| Crystal | Case | Method | Surface formation energy [J/m^2] |
|---|---|---|---|
| Heusler Rh₂MnGe | (110) facet | r2SCAN | 1.54 |